First-principles data

When monoclinic Fe(AsF<sub>3</sub>)<sub>2</sub>(AsF<sub>6</sub>)<sub>2</sub> in #14 is calculated with r2SCAN+U+rVV10 shifted to the HSE06 gap, the principal refractive index at 589 nm (15° from a) is 1.51, the real part of the refractive index for E ∥ b at 589 nm is 1.51 and the RI at 589 nm (59° from the c axis) is 1.53.
When 1T-titanium(IV) sulfide is calculated with r2SCAN+rVV10 shifted to the HSE06 gap, the refractive index at 589 nm (E ⊥ c) is 4.75 and the refractive index n in the crystallographic c direction at λ = 589 nm is 3.62. Measurements on TiS2 (P-3m1) find a refractive index of 3.79 (at 589 nm, only one index listed) and a refractive index of 3.7.
We ran r2SCAN shifted to the HSE06 gap on KCu3O(SO4)2Cl in Pnma and found that its refractive index n along [100] at λ = 589 nm is 1.81, its real part of the refractive index for E ∥ b at 589 nm is 1.74 and its refractive index n in the crystallographic c direction at λ = 589 nm is 1.81. Experiment gives KCu3O(SO4)2Cl (kamchatkite, Pna21) a refractive index of 1.759 (at 589 nm, greatest principal value).
We ran r2SCAN+rVV10 shifted to the HSE06 gap on rhombohedral PuHBrCl in #160 and found that its refractive index at 589 nm (E ⊥ c) is 2.05 and its refractive index n in the crystallographic c direction at λ = 589 nm is 1.94.
We ran r2SCAN+rVV10 shifted to the HSE06 gap on trigonal NaTbSnCl<sub>6</sub> in #163 and found that its refractive index at 589 nm (E ⊥ c) is 1.96 and its refractive index n in the crystallographic c direction at λ = 589 nm is 1.94.
We ran r2SCAN shifted to the HSE06 gap on monoclinic lutetium hafnate (Lu<sub>2</sub>Hf<sub>2</sub>O<sub>7</sub>) in #12 and found that its 589 nm index of refraction with vibration direction nearly normal to (001) is 1.86, its real part of the refractive index for E ∥ b at 589 nm is 1.87 and its principal refractive index at 589 nm (3° from a) is 1.89.
When trigonal KTlCr<sub>2</sub>O<sub>8</sub> in #147 is calculated with r2SCAN shifted to the HSE06 gap, the refractive index at 589 nm (E ⊥ c) is 2.14 and the refractive index n in the crystallographic c direction at λ = 589 nm is 2.20.
When monoclinic LiGeVO<sub>5</sub> in #11 is calculated with r2SCAN shifted to the HSE06 gap, the principal refractive index at 589 nm (13° from a) is 1.93, the real part of the refractive index for E ∥ b at 589 nm is 2.01 and the RI at 589 nm (18° from the c axis) is 2.06.
When trigonal K<sub>2</sub>Ga<sub>2</sub>Sb<sub>2</sub>O<sub>7</sub> in #164 is calculated with r2SCAN shifted to the HSE06 gap, the refractive index at 589 nm (E ⊥ c) is 1.84 and the refractive index n in the crystallographic c direction at λ = 589 nm is 1.78.
We ran r2SCAN shifted to the HSE06 gap on orthorhombic potassium pentachloronitrosylruthenate(II) (K<sub>2</sub>RuONCl<sub>5</sub>) in #62 and found that its refractive index n along [100] at λ = 589 nm is 1.98, its real part of the refractive index for E ∥ b at 589 nm is 1.83 and its refractive index n in the crystallographic c direction at λ = 589 nm is 1.99. Experiment gives it a refractive index of 1.745 (least principal value).
When trigonal KSnVCl<sub>6</sub> in #149 is calculated with r2SCAN+U+rVV10 shifted to the HSE06 gap, the refractive index at 589 nm (E ⊥ c) is 1.20 and the refractive index n in the crystallographic c direction at λ = 589 nm is 1.85.
When monoclinic Ca<sub>3</sub>In<sub>2</sub>P<sub>4</sub> in #15 is calculated with r2SCAN shifted to the HSE06 gap, the principal refractive index at 589 nm (39° from a) is 3.29, the real part of the refractive index for E ∥ b at 589 nm is 3.35 and the RI at 589 nm (38° from the c axis) is 3.38.
We ran r2SCAN+rVV10 shifted to the HSE06 gap on monoclinic CsBiSnTe<sub>3</sub> in #11 and found that its real part of the refractive index for E ∥ b at 589 nm is 3.61, its principal refractive index at 589 nm (31° from a) is 3.48 and its RI at 589 nm (53° from the c axis) is 4.17.
When monoclinic zirconium oxysulfate (ZrO(SO<sub>4</sub>)) in #15 is calculated with r2SCAN shifted to the HSE06 gap, the principal refractive index at 589 nm (32° from a) is 1.70, the real part of the refractive index for E ∥ b at 589 nm is 1.78 and the RI at 589 nm (31° from the c axis) is 1.83.
We ran r2SCAN+rVV10 shifted to the HSE06 gap on rhombohedral Cs<sub>3</sub>NaU<sub>3</sub>Se<sub>8</sub> in #166 and found that its refractive index at 589 nm (E ⊥ c) is 2.96 and its refractive index n in the crystallographic c direction at λ = 589 nm is 2.15.
When trigonal SrYNpO<sub>6</sub> in #163 is calculated with r2SCAN shifted to the HSE06 gap, the refractive index at 589 nm (E ⊥ c) is 2.10 and the refractive index n in the crystallographic c direction at λ = 589 nm is 1.94.
We ran r2SCAN+rVV10 shifted to the HSE06 gap on rhombohedral CsBiZn<sub>2</sub>Cl<sub>8</sub> in #148 and found that its refractive index at 589 nm (E ⊥ c) is 1.92 and its refractive index n in the crystallographic c direction at λ = 589 nm is 1.94.
We ran r2SCAN+rVV10 shifted to the HSE06 gap on monoclinic Cs<sub>2</sub>KTl<sub>3</sub>Cl<sub>6</sub> in #12 and found that its refractive index n in the crystallographic c direction at λ = 589 nm is 1.85, its refractive index n along [100] at λ = 589 nm is 1.88 and its real part of the refractive index for E ∥ b at 589 nm is 1.89.
We ran r2SCAN+rVV10 shifted to the HSE06 gap on monoclinic CaGa<sub>6</sub>Te<sub>10</sub> in #5 and found that its principal refractive index at 589 nm (32° from a) is 3.31, its real part of the refractive index for E ∥ b at 589 nm is 3.38 and its RI at 589 nm (32° from the c axis) is 3.41.
We ran r2SCAN shifted to the HSE06 gap on scheelite-type silver perrhenate and found that its refractive index at 589 nm (E ⊥ c) is 2.27 and its refractive index n in the crystallographic c direction at λ = 589 nm is 2.23.
When monoclinic KNbSiO<sub>5</sub> in #15 is calculated with r2SCAN shifted to the HSE06 gap, the refractive index (589 nm, nearly ⊥ bc plane) is 1.93, the real part of the refractive index for E ∥ b at 589 nm is 1.96 and the RI at 589 nm (4° from the c axis) is 2.10.
When monoclinic AsOF in #14 is calculated with r2SCAN+rVV10 shifted to the HSE06 gap, the principal refractive index at 589 nm (28° from a) is 1.70, the RI at 589 nm (50° from the c axis) is 1.79 and the real part of the refractive index for E ∥ b at 589 nm is 1.86.
We ran r2SCAN+rVV10 shifted to the HSE06 gap on orthorhombic EuBrCl in #62 and found that its refractive index n along [100] at λ = 589 nm is 1.95, its real part of the refractive index for E ∥ b at 589 nm is 1.96 and its refractive index n in the crystallographic c direction at λ = 589 nm is 1.94.
We ran r2SCAN shifted to the HSE06 gap on Ag2Hf(PO4)2 in P-3 and found that its refractive index at 589 nm (E ⊥ c) is 1.75 and its refractive index n in the crystallographic c direction at λ = 589 nm is 1.76.